First-principles data

Calculations on CdIn in I41md (wavelength: 633, thickness: 10) with DFT-PBEsol yield a CIE b* of 0.0, a CIELAB chroma C*ab of 0.0, a solar absorptivity of a planar surface of 13 %, a daylight transmittance at a film thickness of 10 nm of 16 %, a spectral bandwidth of optical hyperbolicity of 0.00 eV and a variation of reflectance R with polarisation at 633 nm of 1 points. With DFT-r2SCAN, we obtain for MnTe₂Zr₆ in P6̄2m (wavelength: 633, thickness: 10) a CIE b* of 5, a CIELAB chroma C*ab of 5, a solar absorptivity of a planar surface of 43 %, a daylight transmittance at a film thickness of 10 nm of 22 %, a spectral bandwidth of optical hyperbolicity of 0.00 eV and a variation of reflectance R with polarisation at 633 nm of 6 points. With r2SCAN+rVV10, we obtain for AgTe₃ in R3̄m (wavelength: 633, thickness: 10) a CIE b* of 0.0, a CIELAB chroma C*ab of 0.0, a solar absorptivity of a planar surface of 15 %, a daylight transmittance at a film thickness of 10 nm of 20 %, a spectral bandwidth of optical hyperbolicity of 0.00 eV and a variation of reflectance R with polarisation at 633 nm of 4 points.